We ran r2SCAN on VMn3Ir12 (P4/mmm) and found that its shortest Ir–Ir bond length is 2.67 Å, its minimum vanadium–iridium bond distance d_min is 2.67 Å and its minimum manganese–iridium bond distance d_min is 2.70 Å. When HfTiSbP (P6_3mc) is calculated with r2SCAN, the minimum titanium–phosphorus bond distance d_min is 2.47 Å, the minimum hafnium–phosphorus bond distance d_min is 2.56 Å and the minimum titanium–antimony bond distance d_min is 2.82 Å. We ran r2SCAN on Y3Ag4Zn2 (C2/m) and found that its minimum silver–zinc bond distance d_min is 2.61 Å and its minimum yttrium–silver bond distance d_min is 3.09 Å. We ran r2SCAN+rVV10 on RbPrIn2Br6 (R3) and found that its minimum praseodymium–bromine bond distance d_min is 2.90 Å, its minimum indium–bromine bond distance d_min is 3.14 Å and its minimum rubidium–bromine bond distance d_min is 3.29 Å. When LiGd2RhO6 (P2_1/c) is calculated with r2SCAN, the minimum rhodium–oxygen bond distance d_min is 1.93 Å, the minimum lithium–oxygen bond distance d_min is 2.01 Å and the minimum gadolinium–oxygen bond distance d_min is 2.27 Å. When Zn2PdF6 (P-31m) is calculated with r2SCAN, the minimum zinc–fluorine bond distance d_min is 2.02 Å and the minimum palladium–fluorine bond distance d_min is 2.20 Å. When Y2(CO3)3 (I213) is calculated with r2SCAN, the minimum carbon–oxygen bond distance d_min is 1.28 Å and the minimum yttrium–oxygen bond distance d_min is 2.35 Å. When KYCuSe3 (P2_1/m) is calculated with r2SCAN+rVV10, the minimum copper–selenium bond distance d_min is 2.41 Å, the minimum yttrium–selenium bond distance d_min is 2.83 Å and the minimum potassium–selenium bond distance d_min is 3.27 Å.